AuMn2TiO4 in Pmmm was studied in LDA, where its unit cell volume (8 atoms) equals 89.21 Å³. Within PET-MAD-S 1.6 (machine-learned potential), Pb2CdS3 in Immm is found to have a conventional cell volume of 294.1 Å³ and a number of atoms in the cell of 12. SrNbF6 in Fm-3m was studied in r2SCAN, where its volume of the unit cell (Z = 4) equals 678.5 Å³. Within PBE, Nb6Mn16Ge7 in Fm-3m is found to have a unit cell volume of 1557 Å³, a number of formula units Z of 4 and a volume per atom of 13.42 Å³. Within HISS, C3Si2 in I4_1/amd is found to have a cell volume V of 181.8 Å³ and a number of atoms in the cell of 20. Pb3SnS2Te2 in P4/mmm was studied in PBEsol, where its unit cell volume equals 235.5 Å³ and its number of atoms in the cell equals 8. Within PBEsol, Sr2CaNi3Si6 in C2/m is found to have a cell volume (24 atoms) of 433.0 Å³. Within r2SCAN, Ta2MoCo5 in Pmmm is found to have a volume of the conventional unit cell of 100.0 Å³ and a number of atoms in the cell of 8. Within PBEsol, Ti6Si2BC in C2/m is found to have a unit cell volume of 271.1 Å³, a number of atoms in the cell of 20 and a volume per atom of 13.56 Å³. Cr7Ge in P-4m2 was studied in PBEsol, where its unit cell volume (Z = 3) equals 278.2 Å³. BiTa3Nb15Sb10Te31 in P3m1 was studied in r2SCAN+rVV10, where its unit cell volume equals 1441 Å³ and its number of formula units Z equals 1. Cd3Zn2Se3Te2 in Cm was studied in MACE-MPA-0+D3(BJ) (machine-learned potential), where its unit cell volume equals 571.8 Å³ and its number of atoms in the cell equals 20. Within PBEsol, Au2SbTe in R-3m is found to have a cell volume V (hexagonal axes, Z = 3) of 275.2 Å³. Within r2SCAN, TlPoF5 in P1 is found to have a unit-cell volume (7 atoms) of 124.1 Å³. Within GFN1-xTB (tight binding), Ga4N3Sb in P3m1 is found to have a unit cell volume of 129.0 Å³, a number of atoms in the cell of 8 and a volume per atom of 16.12 Å³. hexagonal Gd2O2S in P-3m1 was studied in MACE-MPA-0 (machine-learned potential), where its unit-cell volume (Z = 1) equals 86.62 Å³.